Simulation summary

Within HSE06+BSE, C$_{8}$H$_{6}$I$_{4}$ (#2) is found to have a binding energy of the lowest direct exciton of 0.781 eV, an energy of the lowest bright exciton of 2.682 eV and a refractive index at 589 nm with excitons of 2.332.

spinel-type Li$_{2}$MoO$_{4}$ was studied in HSE06+BSE, where its binding energy of the lowest direct exciton equals 2.274 eV, its energy of the lowest bright exciton equals 3.520 eV and its refractive index at 589 nm with excitons equals 1.888.

CsCaCl$_{3}$ (#127) was studied in HSE06+BSE, where its binding energy of the lowest direct exciton equals 1.138 eV and its refractive index at 589 nm with excitons equals 1.817. In experiments on CsCaCl3 (Pm-3m), the refractive index is 1.603 (at 589 nm).

Within HSE06+BSE, ferroelectric LiTaO$_{3}$ (+3% [0001] uniaxial strain) is found to have a binding energy of the lowest direct exciton of 0.565 eV and a refractive index at 589 nm with excitons of 2.351. In experiments on unstrained LiTaO3 (R3c), the refractive index is 2.1834 (single crystal, at 600 nm).